Computed values

La4PdPtI2 [#10] by r²SCAN+rVV10 -> interband part of Im ε(ω) at a photon energy of 0.5 eV 26, interband part of Im ε(ω) at a photon energy of 0.75 eV 27, interband part of Im ε(ω) at a photon energy of 1 eV 15, interband part of Im ε(ω) at a photon energy of 1.25 eV 20, interband part of Im ε(ω) at a photon energy of 1.5 eV 15, interband part of Im ε(ω) at a photon energy of 2 eV 7.2
WMoCo2P4 [#187] by r²SCAN -> interband part of Im ε(ω) at a photon energy of 0.5 eV 3.7, interband part of Im ε(ω) at a photon energy of 0.75 eV 9.4, interband part of Im ε(ω) at a photon energy of 1 eV 21, interband part of Im ε(ω) at a photon energy of 1.25 eV 21, interband part of Im ε(ω) at a photon energy of 1.5 eV 23, interband part of Im ε(ω) at a photon energy of 2 eV 19
MnCo5 [#189] by r²SCAN -> interband part of Im ε(ω) at a photon energy of 0.5 eV 53, interband part of Im ε(ω) at a photon energy of 0.75 eV 41, interband part of Im ε(ω) at a photon energy of 1 eV 35, interband part of Im ε(ω) at a photon energy of 1.25 eV 33, interband part of Im ε(ω) at a photon energy of 1.5 eV 31, interband part of Im ε(ω) at a photon energy of 2 eV 28
Zr2RhCu [#11] by r²SCAN -> interband part of Im ε(ω) at a photon energy of 3 eV 16, interband part of Im ε(ω) at a photon energy of 5 eV 9.9
MgHfPdAg [#216] by r²SCAN -> interband part of Im ε(ω) at a photon energy of 0.5 eV 115, interband part of Im ε(ω) at a photon energy of 0.75 eV 41, interband part of Im ε(ω) at a photon energy of 1 eV 19, interband part of Im ε(ω) at a photon energy of 1.25 eV 12, interband part of Im ε(ω) at a photon energy of 1.5 eV 8.9, interband part of Im ε(ω) at a photon energy of 2 eV 7.7
Y4Ag2AuAl [#166] by r²SCAN -> interband part of Im ε(ω) at a photon energy of 0.5 eV 69, interband part of Im ε(ω) at a photon energy of 0.75 eV 36, interband part of Im ε(ω) at a photon energy of 1 eV 21, interband part of Im ε(ω) at a photon energy of 1.25 eV 16, interband part of Im ε(ω) at a photon energy of 1.5 eV 13, interband part of Im ε(ω) at a photon energy of 2 eV 11
MnNbO4 [#119] by r²SCAN+U -> interband part of Im ε(ω) at a photon energy of 0.5 eV 0.02, interband part of Im ε(ω) at a photon energy of 0.75 eV 0.93, interband part of Im ε(ω) at a photon energy of 1 eV 3.3, interband part of Im ε(ω) at a photon energy of 1.25 eV 4.0, interband part of Im ε(ω) at a photon energy of 1.5 eV 3.4, interband part of Im ε(ω) at a photon energy of 2 eV 2.2
SrPt2Zn2 [#139] by r²SCAN -> interband part of Im ε(ω) at a photon energy of 0.5 eV 50, interband part of Im ε(ω) at a photon energy of 0.75 eV 56, interband part of Im ε(ω) at a photon energy of 1 eV 54, interband part of Im ε(ω) at a photon energy of 1.25 eV 52, interband part of Im ε(ω) at a photon energy of 1.5 eV 32, interband part of Im ε(ω) at a photon energy of 2 eV 13
La2PdCu3P4 [P-4m2] by r²SCAN -> interband part of Im ε(ω) at a photon energy of 3 eV 14, interband part of Im ε(ω) at a photon energy of 5 eV 8.9
RuPd3As2 [#72] by r²SCAN -> interband part of Im ε(ω) at a photon energy of 0.5 eV 31, interband part of Im ε(ω) at a photon energy of 0.75 eV 25, interband part of Im ε(ω) at a photon energy of 1 eV 27, interband part of Im ε(ω) at a photon energy of 1.25 eV 28, interband part of Im ε(ω) at a photon energy of 1.5 eV 32, interband part of Im ε(ω) at a photon energy of 2 eV 22
ScHfN2 [R-3m] by r²SCAN -> interband part of Im ε(ω) at a photon energy of 3 eV 1.0, interband part of Im ε(ω) at a photon energy of 5 eV 4.9
CrCo4Ni [#123] by r²SCAN -> interband part of Im ε(ω) at a photon energy of 3 eV 20, interband part of Im ε(ω) at a photon energy of 5 eV 4.9
Ca2CuGa7 [#99] by r²SCAN -> interband part of Im ε(ω) at a photon energy of 3 eV 20, interband part of Im ε(ω) at a photon energy of 5 eV 6.2
Rh4Sn5 [#69] by r²SCAN -> interband part of Im ε(ω) at a photon energy of 3 eV 13, interband part of Im ε(ω) at a photon energy of 5 eV 10
Ti2PdAl [#65] by r²SCAN -> interband part of Im ε(ω) at a photon energy of 0.5 eV 62, interband part of Im ε(ω) at a photon energy of 0.75 eV 56, interband part of Im ε(ω) at a photon energy of 1 eV 41, interband part of Im ε(ω) at a photon energy of 1.25 eV 31, interband part of Im ε(ω) at a photon energy of 1.5 eV 25, interband part of Im ε(ω) at a photon energy of 2 eV 17
La4B2N5 [C2/m] by r²SCAN -> interband part of Im ε(ω) at a photon energy of 0.5 eV 0.01, interband part of Im ε(ω) at a photon energy of 0.75 eV 1.2, interband part of Im ε(ω) at a photon energy of 1 eV 9.2, interband part of Im ε(ω) at a photon energy of 1.25 eV 5.5, interband part of Im ε(ω) at a photon energy of 1.5 eV 3.2, interband part of Im ε(ω) at a photon energy of 2 eV 3.0
Ba2CaAu4Ge3 [#115] by r²SCAN -> interband part of Im ε(ω) at a photon energy of 3 eV 11, interband part of Im ε(ω) at a photon energy of 5 eV 6.1
Na6InSn2 [#166] by r²SCAN -> interband part of Im ε(ω) at a photon energy of 3 eV 13, interband part of Im ε(ω) at a photon energy of 5 eV 2.7
Cu3Te2Se [#44] by r²SCAN -> interband part of Im ε(ω) at a photon energy of 0.5 eV 45, interband part of Im ε(ω) at a photon energy of 0.75 eV 27, interband part of Im ε(ω) at a photon energy of 1 eV 12, interband part of Im ε(ω) at a photon energy of 1.25 eV 5.3, interband part of Im ε(ω) at a photon energy of 1.5 eV 2.9, interband part of Im ε(ω) at a photon energy of 2 eV 1.2
Sr3Rh4As4 [#47] by r²SCAN -> interband part of Im ε(ω) at a photon energy of 0.5 eV 52, interband part of Im ε(ω) at a photon energy of 0.75 eV 34, interband part of Im ε(ω) at a photon energy of 1 eV 28, interband part of Im ε(ω) at a photon energy of 1.25 eV 21, interband part of Im ε(ω) at a photon energy of 1.5 eV 19, interband part of Im ε(ω) at a photon energy of 2 eV 15
Mg6In5Sn [Cmmm] by r²SCAN -> interband part of Im ε(ω) at a photon energy of 0.5 eV 41, interband part of Im ε(ω) at a photon energy of 0.75 eV 13, interband part of Im ε(ω) at a photon energy of 1 eV 36, interband part of Im ε(ω) at a photon energy of 1.25 eV 26, interband part of Im ε(ω) at a photon energy of 1.5 eV 15, interband part of Im ε(ω) at a photon energy of 2 eV 29
Zr2Ti2N3 [#12] by r²SCAN -> interband part of Im ε(ω) at a photon energy of 3 eV 12, interband part of Im ε(ω) at a photon energy of 5 eV 5.8
Bi3OTe3 [#176] by r²SCAN+rVV10 -> interband part of Im ε(ω) at a photon energy of 0.5 eV 22, interband part of Im ε(ω) at a photon energy of 0.75 eV 6.0, interband part of Im ε(ω) at a photon energy of 1 eV 2.0, interband part of Im ε(ω) at a photon energy of 1.25 eV 0.81, interband part of Im ε(ω) at a photon energy of 1.5 eV 0.63, interband part of Im ε(ω) at a photon energy of 2 eV 10
Ca8Pd2Bi [C2/m] by r²SCAN -> interband part of Im ε(ω) at a photon energy of 0.5 eV 48, interband part of Im ε(ω) at a photon energy of 0.75 eV 43, interband part of Im ε(ω) at a photon energy of 1 eV 28, interband part of Im ε(ω) at a photon energy of 1.25 eV 24, interband part of Im ε(ω) at a photon energy of 1.5 eV 17, interband part of Im ε(ω) at a photon energy of 2 eV 8.3
W4Mo5 [I4/mmm] by r²SCAN -> interband part of Im ε(ω) at a photon energy of 0.5 eV 25, interband part of Im ε(ω) at a photon energy of 0.75 eV 25, interband part of Im ε(ω) at a photon energy of 1 eV 22, interband part of Im ε(ω) at a photon energy of 1.25 eV 18, interband part of Im ε(ω) at a photon energy of 1.5 eV 20, interband part of Im ε(ω) at a photon energy of 2 eV 29
DyZn5 [#191] by r²SCAN -> interband part of Im ε(ω) at a photon energy of 0.5 eV 35, interband part of Im ε(ω) at a photon energy of 0.75 eV 18, interband part of Im ε(ω) at a photon energy of 1 eV 19, interband part of Im ε(ω) at a photon energy of 1.25 eV 20, interband part of Im ε(ω) at a photon energy of 1.5 eV 25, interband part of Im ε(ω) at a photon energy of 2 eV 23
Sc2Ni2Cu [C2/c] by r²SCAN -> interband part of Im ε(ω) at a photon energy of 0.5 eV 87, interband part of Im ε(ω) at a photon energy of 0.75 eV 47, interband part of Im ε(ω) at a photon energy of 1 eV 37, interband part of Im ε(ω) at a photon energy of 1.25 eV 29, interband part of Im ε(ω) at a photon energy of 1.5 eV 26, interband part of Im ε(ω) at a photon energy of 2 eV 20
CaRu2Sb2 [#139] by r²SCAN -> interband part of Im ε(ω) at a photon energy of 0.5 eV 13, interband part of Im ε(ω) at a photon energy of 0.75 eV 15, interband part of Im ε(ω) at a photon energy of 1 eV 13, interband part of Im ε(ω) at a photon energy of 1.25 eV 16, interband part of Im ε(ω) at a photon energy of 1.5 eV 19, interband part of Im ε(ω) at a photon energy of 2 eV 17
ZrAuGaSn [Pmmm] by r²SCAN -> interband part of Im ε(ω) at a photon energy of 0.5 eV 58, interband part of Im ε(ω) at a photon energy of 0.75 eV 31, interband part of Im ε(ω) at a photon energy of 1 eV 24, interband part of Im ε(ω) at a photon energy of 1.25 eV 23, interband part of Im ε(ω) at a photon energy of 1.5 eV 22, interband part of Im ε(ω) at a photon energy of 2 eV 23
Mg2GaAl [#11] by r²SCAN -> interband part of Im ε(ω) at a photon energy of 0.5 eV 18, interband part of Im ε(ω) at a photon energy of 0.75 eV 9.5, interband part of Im ε(ω) at a photon energy of 1 eV 8.0, interband part of Im ε(ω) at a photon energy of 1.25 eV 8.6, interband part of Im ε(ω) at a photon energy of 1.5 eV 13, interband part of Im ε(ω) at a photon energy of 2 eV 44
Sc5Pt2Sb [#140] by r²SCAN -> interband part of Im ε(ω) at a photon energy of 0.5 eV 68, interband part of Im ε(ω) at a photon energy of 0.75 eV 48, interband part of Im ε(ω) at a photon energy of 1 eV 37, interband part of Im ε(ω) at a photon energy of 1.25 eV 28, interband part of Im ε(ω) at a photon energy of 1.5 eV 21, interband part of Im ε(ω) at a photon energy of 2 eV 12
La3SnO [#65] by r²SCAN+rVV10 -> interband part of Im ε(ω) at a photon energy of 0.5 eV 60, interband part of Im ε(ω) at a photon energy of 0.75 eV 49, interband part of Im ε(ω) at a photon energy of 1 eV 27, interband part of Im ε(ω) at a photon energy of 1.25 eV 20, interband part of Im ε(ω) at a photon energy of 1.5 eV 19, interband part of Im ε(ω) at a photon energy of 2 eV 15